Q: What does hybrid DFT (HSE06) give for the complex formed by a C atom occupying an O lattice site and a S atom occupying an O lattice site in beta-gallium sesquioxide [C2/m, no. 12]?
A: The transition level above valence band (+2/0) is 1.91 eV and the transition level below conduction band (+2/0) is 2.27 eV.

Q: What does r2SCAN + spin-orbit coupling give for Zr₂NiAs₂ [P6₃/mmc, no. 194] (remark: The undoped crystal's own electrons and holes change the coefficient by 10 μV/K or more up to 10²¹ per cm³ at 300 K, up to 10²¹ at 600 K and up to 10²¹ at 900 K, and the second set's often at heavier doping and lower temperature too. Those values, of which some even have their sign reversed, hang on the overlap, and on giving electrons and holes the same relaxation time. r2SCAN can close a real gap. HSE06 gives these bands no gap)?
A: The undoped conductivity over relaxation time (a, 300 K) is 100 ×10¹⁸ per Ω m s, the undoped conductivity over relaxation time (a, 600 K) is 110 ×10¹⁸ per Ω m s, the undoped conductivity over relaxation time (a, 900 K) is 110 ×10¹⁸ per Ω m s, the undoped conductivity over relaxation time (c, 300 K) is 100 ×10¹⁸ per Ω m s, the undoped conductivity over relaxation time (c, 600 K) is 110 ×10¹⁸ per Ω m s and the undoped conductivity over relaxation time (c, 900 K) is 110 ×10¹⁸ per Ω m s.